DFT results

At the r2SCAN+rVV10 level, trigonal Pr2H2I3Br in P3m1, trigonal shows a hole mass (in the ab plane) of 1.4 m_e and a hole mass (along c) of 2.0 m_e.
According to r²SCAN, tetragonal Ru2MgO6 in P4_2/mnm, tetragonal has a hole mass (in the ab plane) of 1.5 m_e and a hole mass (along c) of 29 m_e.